r2SCAN+U+rVV10 shifted to the HSE06 gap predicts that RbCu2MnCl8 [P-1] has a RI (long-wavelength limit) of 1.98, a high-frequency dielectric constant of 3.91, a refractive index at a wavelength of 589 nm of 2.15, a Δn (long-wavelength limit) of 0.256, a Δn at 589 nm of 0.503 and a photon energy at which the direct absorption coefficient reaches 1 μm⁻¹ of 1.75 eV.
r2SCAN+rVV10 shifted to the HSE06 gap predicts that Ba3CaSe4 [P4/mmm] has a RI (long-wavelength limit) of 2.21, a high-frequency dielectric constant of 4.88, a refractive index at a wavelength of 589 nm of 2.34, a Δn (long-wavelength limit) of 0.006, a Δn at 589 nm of 0.008 and a photon energy at which the direct absorption coefficient reaches 1 μm⁻¹ of 2.95 eV.
r2SCAN+U shifted to the HSE06 gap predicts that MgV2O4 [P1] has a RI (long-wavelength limit) of 2.07, a high-frequency dielectric constant of 4.29, a refractive index at a wavelength of 589 nm of 2.17, a Δn (long-wavelength limit) of 0.069, a Δn at 589 nm of 0.098 and a photon energy at which the direct absorption coefficient reaches 1 μm⁻¹ of 2.75 eV.
r2SCAN+rVV10 shifted to the HSE06 gap predicts that ZnGa2Te2S2 [P1] has a RI (long-wavelength limit) of 2.71, a high-frequency dielectric constant of 7.33, a refractive index at a wavelength of 589 nm of 2.98, a Δn (long-wavelength limit) of 0.143, a Δn at 589 nm of 0.254 and a photon energy at which the direct absorption coefficient reaches 1 μm⁻¹ of 2.52 eV.
r2SCAN shifted to the HSE06 gap gives Rb4ZnF6 [R-3c] a RI (long-wavelength limit) of 1.45, a high-frequency dielectric constant of 2.10, a refractive index at a wavelength of 589 nm of 1.46, a Δn (long-wavelength limit) of 0.003, a Δn at 589 nm of 0.003 and an Abbe number Vd of 97.
r2SCAN+rVV10 shifted to the HSE06 gap gives Tl3Pb2SbS6 [C2/m] a RI (long-wavelength limit) of 3.44, a high-frequency dielectric constant of 11.9, a refractive index at a wavelength of 589 nm of 3.07, a Δn (long-wavelength limit) of 0.167, a Δn at 589 nm of 0.434 and a photon energy at which the direct absorption coefficient reaches 1 μm⁻¹ of 0.90 eV.
r2SCAN+rVV10 shifted to the HSE06 gap predicts that Cs3InBi2 [Ibam] has a RI (long-wavelength limit) of 2.97, a high-frequency dielectric constant of 8.84, a refractive index at a wavelength of 589 nm of 2.96, a Δn (long-wavelength limit) of 0.219, a Δn at 589 nm of 0.505 and a photon energy at which the direct absorption coefficient reaches 1 μm⁻¹ of 0.97 eV.
r2SCAN shifted to the HSE06 gap gives PdIr2S4 [Pnma] a RI (long-wavelength limit) of 3.75, a high-frequency dielectric constant of 14.1, a refractive index at a wavelength of 589 nm of 4.43, a Δn (long-wavelength limit) of 0.417, a Δn at 589 nm of 0.319 and a photon energy at which the direct absorption coefficient reaches 1 μm⁻¹ of 1.47 eV.
r2SCAN shifted to the HSE06 gap predicts that TiCoBi [F-43m] has a RI (long-wavelength limit) of 4.29, a high-frequency dielectric constant of 18.4, a refractive index at a wavelength of 589 nm of 6.69, a photon energy at which the direct absorption coefficient reaches 1 μm⁻¹ of 2.17 eV, a theoretical optical absorption onset relative to Eg of 1.02 eV and a photon energy at which the direct absorption coefficient reaches 10 μm⁻¹ of 2.18 eV.
r2SCAN shifted to the HSE06 gap predicts that Bi14WO24 [P1] has a RI (long-wavelength limit) of 2.26, a high-frequency dielectric constant of 5.11, a refractive index at a wavelength of 589 nm of 2.35, a Δn (long-wavelength limit) of 0.013, a Δn at 589 nm of 0.015 and an Abbe number Vd of 19.
r2SCAN+U shifted to the HSE06 gap gives Mn2WO5 [C2/c] a RI (long-wavelength limit) of 2.30, a high-frequency dielectric constant of 5.28, a refractive index at a wavelength of 589 nm of 2.46, a Δn (long-wavelength limit) of 0.181, a Δn at 589 nm of 0.219 and a photon energy at which the direct absorption coefficient reaches 1 μm⁻¹ of 2.80 eV.
r2SCAN+U+rVV10 shifted to the HSE06 gap predicts that HgFeBr4 [P-42c] has a RI (long-wavelength limit) of 2.01, a high-frequency dielectric constant of 4.05, a refractive index at a wavelength of 589 nm of 2.13, a Δn (long-wavelength limit) of 0.007, a Δn at 589 nm of 0.008 and a photon energy at which the direct absorption coefficient reaches 1 μm⁻¹ of 2.87 eV.